monoclinic Pr₃Si₂O₇Cl₃ (P2₁, monoclinic), at 600 kelvin
functional: r2SCAN
cubic forces at classical thermal displacements percent of harmonic: 19
four phonon percent of heat carrying phonons scattering: 15
tunnelling percent of conductivity: 44

orthorhombic diantimony tetroxide (Pna2₁, orthorhombic), at 600 kelvin
functional: r2SCAN
cubic forces at classical thermal displacements percent of harmonic: 19
four phonon percent of heat carrying phonons scattering: 11
tunnelling percent of conductivity: 21

orthorhombic CrAsS₃ (Pnma, orthorhombic), at 300 kelvin
functional: r2SCAN+rVV10
cubic forces at classical thermal displacements percent of harmonic: 16
four phonon percent of heat carrying phonons scattering: 7
tunnelling percent of conductivity: 2

monoclinic Ba₆Te₅S (C2/m, monoclinic), at 600 kelvin
functional: r2SCAN+rVV10
cubic forces at classical thermal displacements percent of harmonic: 28
four phonon percent of heat carrying phonons scattering: 17
tunnelling percent of conductivity: 17

brannerite-type cadmium metavanadate (C2/m, monoclinic), at 600 kelvin
functional: r2SCAN
cubic forces at classical thermal displacements percent of harmonic: 21
four phonon percent of heat carrying phonons scattering: 18
tunnelling percent of conductivity: 26

monoclinic LaAu₂(SO₄)₄ (C2/m, monoclinic), at 600 kelvin
functional: r2SCAN
cubic forces at classical thermal displacements percent of harmonic: 18
four phonon percent of heat carrying phonons scattering: 29
tunnelling percent of conductivity: 35

monoclinic ordered MnSe₁.₅S₀.₅ (Pm, monoclinic), at 300 kelvin
functional: r2SCAN+rVV10
cubic forces at classical thermal displacements percent of harmonic: 19
four phonon percent of heat carrying phonons scattering: 5
tunnelling percent of conductivity: 0.00

alpha-PbO2-type titanium dioxide, at 300 kelvin
functional: r2SCAN
cubic forces at classical thermal displacements percent of harmonic: 14
four phonon percent of heat carrying phonons scattering: 6
tunnelling percent of conductivity: 10

triclinic Sr₂CrN₃ (P1̄, triclinic), at 600 kelvin
functional: r2SCAN
cubic forces at classical thermal displacements percent of harmonic: 20
four phonon percent of heat carrying phonons scattering: 14
tunnelling percent of conductivity: 15

tetragonal BeZnGe₂As₄ (I4̄, tetragonal), at 300 kelvin
functional: r2SCAN
cubic forces at classical thermal displacements percent of harmonic: 16
four phonon percent of heat carrying phonons scattering: 7
tunnelling percent of conductivity: 0.00

IrO2 (P42/mnm), at 300 K
functional: r2SCAN
cubic forces at classical thermal displacements percent of harmonic: 10
four phonon percent of heat carrying phonons scattering: 4
tunnelling percent of conductivity: 0.00

tetragonal In₂SiTe (I4̄2d, tetragonal), at 300 kelvin
functional: r2SCAN+rVV10
cubic forces at classical thermal displacements percent of harmonic: 19
four phonon percent of heat carrying phonons scattering: 20
tunnelling percent of conductivity: 1

BaSrMgTe3 (Pnma), at 600 K
functional: r2SCAN+rVV10
cubic forces at classical thermal displacements percent of harmonic: 30
four phonon percent of heat carrying phonons scattering: 19
tunnelling percent of conductivity: 33

cubic Ba₂YbSbO₆ (Fm3̄m, cubic), at 600 kelvin
functional: r2SCAN
cubic forces at classical thermal displacements percent of harmonic: 20
four phonon percent of heat carrying phonons scattering: 24
tunnelling percent of conductivity: 15

monoclinic ordered YAgSe₁.₅S₀.₅ (Cm, monoclinic), at 300 kelvin
functional: r2SCAN
cubic forces at classical thermal displacements percent of harmonic: 23
four phonon percent of heat carrying phonons scattering: 14
tunnelling percent of conductivity: 14

AuAlCr4S8 (F-43m), at 600 K
functional: r2SCAN
cubic forces at classical thermal displacements percent of harmonic: 24
four phonon percent of heat carrying phonons scattering: 21
tunnelling percent of conductivity: 13

orthorhombic CaB₅O₇F₃ (Cmc2₁, orthorhombic), at 300 kelvin
functional: r2SCAN
cubic forces at classical thermal displacements percent of harmonic: 11

cubic lithium oxide (Fm3̄m, cubic), at 600 kelvin
functional: r2SCAN
cubic forces at classical thermal displacements percent of harmonic: 23
four phonon percent of heat carrying phonons scattering: 20
tunnelling percent of conductivity: 9

SrAl2Te4 (P4/nbm), at 600 K
functional: r2SCAN+rVV10
cubic forces at classical thermal displacements percent of harmonic: 26
four phonon percent of heat carrying phonons scattering: 19
tunnelling percent of conductivity: 11

tetragonal rubidium tetraperoxotantalate (I4̄2m, tetragonal), at 300 kelvin
functional: r2SCAN
cubic forces at classical thermal displacements percent of harmonic: 20
four phonon percent of heat carrying phonons scattering: 29

tavorite iron fluorosulfate (C2/c, monoclinic), at 300 kelvin
functional: r2SCAN+U
cubic forces at classical thermal displacements percent of harmonic: 14

CsCd4As3 (P4/mmm), at 300 K
functional: r2SCAN+rVV10
cubic forces at classical thermal displacements percent of harmonic: 27
four phonon percent of heat carrying phonons scattering: 17
tunnelling percent of conductivity: 10

cubic ordered InAs₀.₂₅P₀.₇₅ (P4̄3m, cubic), at 300 kelvin
functional: r2SCAN+rVV10
cubic forces at classical thermal displacements percent of harmonic: 18
four phonon percent of heat carrying phonons scattering: 29
tunnelling percent of conductivity: 0.00

ZnIr2Se4 (Fd-3m), at 300 K
functional: r2SCAN
cubic forces at classical thermal displacements percent of harmonic: 14
four phonon percent of heat carrying phonons scattering: 4
tunnelling percent of conductivity: 1